DFT results

compound	symmetry	system	functional	result
Ca₄PdO₆	R3̄c	Ca 2p XPS peak, reference: calcium, in space group 225	r²SCAN	binding energy with respect to the top of the valence band 344.21 eV; core-level shift -1.99 eV; initial-state contribution to the core-level shift -4.31 eV; screening contribution to the core-level shift 2.32 eV
T′-lanthanum cuprate	I4/mmm	Cu 2p3/2 XPS peak	HSE06	binding energy with respect to the top of the valence band 929.60 eV